{"formula": "GaGeSb", "sg": "P-3m1", "xc": "HSE06", "cell volume V (6 atoms) [Å³]": 162.6, "volume per atom [Å³]": 27.11}
{"formula": "CaCuOS", "sg": "Cmcm", "xc": "PBE", "cell volume V [Å³]": 249.7, "number of formula units Z": 4}
{"formula": "Sc3LaB", "sg": "Pm-3m", "xc": "MACE-MPA-0 (machine-learned potential)", "cell volume V [Å³]": 113.1, "number of atoms in the cell": 5}
{"formula": "K3RbLi2Bi2", "sg": "Pm", "xc": "HSE06", "cell volume V [Å³]": 308.6, "number of atoms in the cell": 8, "volume per atom [Å³]": 38.57}
{"formula": "FeGaPb intermetallic", "sg": "F-43m", "xc": "HSE06", "remark": "not the ground state", "cell volume V [Å³]": 252.1, "number of formula units Z": 4}
{"formula": "ZnTe", "sg": "I4/m", "xc": "PBEsol", "cell volume V [Å³]": 533.0, "number of formula units Z": 8}
{"formula": "Cu2ZnSnS4 (copper zinc tin sulfide)", "sg": "C2", "xc": "PBEsol", "cell volume V (16 atoms) [Å³]": 311.0, "volume per atom [Å³]": 19.44}
{"formula": "NbSi5C5Sn", "sg": "Pm", "xc": "SevenNet-l3i5 (machine-learned potential)", "cell volume V (12 atoms) [Å³]": 160.4}
{"formula": "MgCuSn", "sg": "P4/nmm", "xc": "PBEsol", "cell volume V [Å³]": 114.2, "number of formula units Z": 2}
{"formula": "Tl2TeI6", "sg": "P2_1/c", "xc": "r²SCANh", "cell volume V (Z = 2) [Å³]": 763.0}
{"formula": "TaVN2 (tantalum vanadium nitride)", "sg": "P321", "xc": "PBEsol", "cell volume V (12 atoms) [Å³]": 122.8}
{"formula": "CdInGaSiAs4", "sg": "I-4", "xc": "vdW-DF3-opt2", "cell volume V [Å³]": 402.2, "number of atoms in the cell": 16}